{"compound": "SrTl2Sb2", "space_group": "R-3m, No. 166", "method": "r2SCAN", "cell volume V (hexagonal axes) [Å³]": 540.2, "number of formula units Z": 3}
{"compound": "Y3InN", "space_group": "Pm-3m, No. 221", "method": "PBEsol", "unit-cell volume (5 atoms) [Å³]": 107.8, "volume per atom [Å³]": 21.57}
{"compound": "Nb3WO8", "space_group": "Cmmm, No. 65", "method": "PET-MAD-S 1.6 (machine-learned potential)", "volume of the conventional unit cell [Å³]": 278.3, "number of formula units Z": 2}
{"compound": "LiCl", "space_group": "I4/mmm, No. 139", "method": "PET-OMat-S (machine-learned potential)", "volume of the conventional unit cell [Å³]": 68.02, "number of formula units Z": 2, "volume per atom [Å³]": 17.01}
{"compound": "K3Sm2HoTe6", "space_group": "C2/m", "method": "r2SCAN+rVV10", "cell volume (Z = 2) [Å³]": 852.2, "volume per atom [Å³]": 35.51}
{"compound": "CdTi2C", "space_group": "R-3m, No. 166", "method": "LDA", "unit-cell volume (hexagonal axes, 12 atoms) [Å³]": 168.7}
{"compound": "CaBi2Pb", "space_group": "P4/mmm, No. 123", "method": "PBEsol", "volume of the unit cell [Å³]": 118.1, "number of atoms in the cell": 4, "volume per atom [Å³]": 29.53}
{"compound": "CaRh3SiGe", "space_group": "P-6m2, No. 187", "method": "HISS+SOC", "unit-cell volume [Å³]": 98.07, "number of formula units Z": 1}
{"compound": "CuMgMn4O8", "space_group": "P1, No. 1", "method": "r2SCAN+U", "volume of the conventional unit cell [Å³]": 151.3, "number of formula units Z": 1}
{"compound": "Cs2KSbI6", "space_group": "Fm-3m", "method": "r2SCAN", "cell volume [Å³]": 2036, "number of atoms in the cell": 40}
{"compound": "BaSr3OTe3", "space_group": "P4/nmm, No. 129", "method": "r2SCAN", "cell volume [Å³]": 565.4, "number of atoms in the cell": 16}
{"compound": "L12 HfRh3", "method": "OFR2", "unit cell volume [Å³]": 59.24, "number of formula units Z": 1, "volume per atom [Å³]": 14.81}
{"compound": "Pb5C3Ge2", "space_group": "Imm2, No. 44", "method": "PBE", "unit cell volume [Å³]": 483.6, "number of atoms in the cell": 20, "volume per atom [Å³]": 24.18}
{"compound": "YTaGe", "space_group": "P4/nmm, No. 129", "method": "MACE-MPA-0 (machine-learned potential)", "unit cell volume [Å³]": 129.5, "number of atoms in the cell": 6}
{"compound": "Ba2Sb2Te5", "space_group": "P212121, No. 19", "method": "HSEsol", "volume of the conventional unit cell (36 atoms) [Å³]": 1273}
{"compound": "L1₂-ordered Pt3Ag", "method": "vdW-DF3-opt2", "unit cell volume (Z = 1) [Å³]": 62.57, "volume per atom [Å³]": 15.64}
{"compound": "SnSiO4", "space_group": "I41/a, No. 88", "method": "CHGNet 0.3.0 (machine-learned potential)", "cell volume V (24 atoms) [Å³]": 243.2}
{"compound": "In7PAs5Sb", "space_group": "R3m, No. 160", "method": "PET-OMAD-S (machine-learned potential)", "unit cell volume (hexagonal axes) [Å³]": 1205, "number of atoms in the cell": 42, "volume per atom [Å³]": 28.68}
{"compound": "BaSrYNbO6", "space_group": "P-1, No. 2", "method": "r2SCAN", "volume of the conventional unit cell [Å³]": 292.4, "number of formula units Z": 2}
{"compound": "TiV3Pd4Si4", "space_group": "Pm", "method": "SevenNet-l3i5 (machine-learned potential)", "unit cell volume [Å³]": 172.1, "number of formula units Z": 1, "volume per atom [Å³]": 14.34}
{"compound": "CrTi2HfN4", "space_group": "Pmmm, No. 47", "method": "PBEsol", "unit cell volume [Å³]": 77.38, "number of formula units Z": 1, "volume per atom [Å³]": 9.673}
{"compound": "Sr2FeNbO6", "space_group": "Fm-3m, No. 225", "method": "revTPSS", "remark": "not the ground state", "conventional cell volume (40 atoms) [Å³]": 515.0}
{"compound": "Be2Zn2TeS3", "space_group": "Pm, No. 6", "method": "SG4", "volume of the unit cell [Å³]": 147.1, "number of formula units Z": 1}
{"compound": "Li2HgSnTe4", "space_group": "I-42m, No. 121", "method": "r2SCAN+rVV10", "unit cell volume (Z = 2) [Å³]": 516.0, "volume per atom [Å³]": 32.25}
{"compound": "Ga3PAsSb", "space_group": "P3m1, No. 156", "method": "PET-OMat-S (machine-learned potential)", "cell volume (6 atoms) [Å³]": 148.9}
{"compound": "TaNbS4", "space_group": "P-6m2, No. 187", "method": "r2SCAN+rVV10", "unit cell volume [Å³]": 117.2, "number of formula units Z": 1}
{"compound": "Mg2Sc2Zr6C3N7", "space_group": "Cmmm, No. 65", "method": "r2SCAN", "cell volume (40 atoms) [Å³]": 480.0}
{"compound": "Yb3Mg2Si3", "space_group": "Cmcm, No. 63", "method": "r2SCAN", "unit cell volume (32 atoms) [Å³]": 703.7}
{"compound": "La4MgMo2O12", "space_group": "P-1", "method": "r2SCAN+U", "volume of the unit cell (19 atoms) [Å³]": 259.2, "volume per atom [Å³]": 13.64}
{"compound": "B2 TiRu", "space_group": "Pm-3m, No. 221", "method": "vdW-DF-cx", "unit cell volume (2 atoms) [Å³]": 28.38}
{"compound": "TiTaAl", "space_group": "P63/mmc, No. 194", "method": "r2SCAN", "unit cell volume [Å³]": 99.45, "number of atoms in the cell": 6, "volume per atom [Å³]": 16.58}
{"compound": "ZrNH", "space_group": "F-43m", "method": "r2SCAN+rVV10", "conventional cell volume (Z = 4) [Å³]": 124.8}